Calculated properties

Sr4N2IF (R-3m)
functional: r²SCAN shifted to the HSE06 gap
refractive index at 589 nm (across c): 2.29
refractive index at 589 nm (along c): 2.33

monoclinic NaTlMg2Cl8 (P2/m)
functional: r²SCAN shifted to the HSE06 gap
refractive index at 589 nm (at 30° from c): 1.88
refractive index at 589 nm (along b): 1.95
refractive index at 589 nm (at 31° from a): 1.96